{"formula": "cubic AgSbO3", "sg": "Pm-3m, #221", "xc": "r2SCAN meta-GGA", "unit cell volume [Å³]": 60.50, "number of formula units Z": 1}
{"formula": "hexagonal ScTe", "sg": "P6_3/mmc, #194", "xc": "PET-OMAD-S (machine-learned potential)", "unit cell volume [Å³]": 194.6, "number of atoms in the cell": 8}
{"formula": "half-Heusler TiNiGe", "xc": "r²SCAN+rVV10", "unit cell volume [Å³]": 175.9, "number of atoms in the cell": 12, "volume per atom [Å³]": 14.66}
{"formula": "monoclinic Pt3IrSi4", "sg": "Pm, #6", "xc": "DFT-LDA", "unit cell volume (8 atoms) [Å³]": 115.9}
{"formula": "orthorhombic InS", "sg": "Pnnm, #58", "xc": "DFT (PBEsol)", "unit cell volume [Å³]": 184.7, "number of formula units Z": 4}
{"formula": "InGaAl2P4", "sg": "I-4", "xc": "B1WC", "unit cell volume (16 atoms) [Å³]": 339.6, "volume per atom [Å³]": 21.22}
{"formula": "cubic TaAlF6", "sg": "Fm-3m, #225", "xc": "HSE06 hybrid DFT", "unit cell volume (Z = 4) [Å³]": 768.9}
{"formula": "double perovskite Ba2MgWO6", "xc": "DFT-LDA", "unit cell volume (Z = 4) [Å³]": 511.3, "volume per atom [Å³]": 12.78}
{"formula": "rhombohedral KInCl3", "sg": "R3, #146", "xc": "MS0", "unit cell volume (hexagonal axes) [Å³]": 960.4, "number of atoms in the cell": 30}
{"formula": "FeNi2", "sg": "Immm", "xc": "r2SCAN meta-GGA", "unit cell volume (Z = 2) [Å³]": 65.70, "volume per atom [Å³]": 10.95}
{"formula": "Mg2Zn3S4Te", "sg": "R3m", "xc": "DFT-LDA", "unit cell volume (hexagonal axes) [Å³]": 658.3, "number of formula units Z": 3}
{"formula": "monoclinic Sr2Ca4TeSe5", "sg": "C2/m, #12", "xc": "r2SCAN meta-GGA", "unit cell volume (24 atoms) [Å³]": 689.3, "volume per atom [Å³]": 28.72}
{"formula": "rhombohedral MgCdO2", "sg": "R-3m, #166", "xc": "SCAN", "unit cell volume (hexagonal axes) [Å³]": 133.6, "number of formula units Z": 3, "volume per atom [Å³]": 11.13}
{"formula": "Ta2O5", "sg": "Pbam", "xc": "r2SCAN meta-GGA", "unit cell volume [Å³]": 242.2, "number of atoms in the cell": 14}
{"formula": "orthorhombic Sr2ZnO3", "sg": "Immm, #71", "xc": "DFT (PBEsol)", "unit cell volume [Å³]": 176.8, "number of formula units Z": 2, "volume per atom [Å³]": 14.73}
{"formula": "anti-CdI2-type Ti2O", "xc": "GFN1-xTB (tight binding)", "unit cell volume (Z = 1) [Å³]": 37.58, "volume per atom [Å³]": 12.53}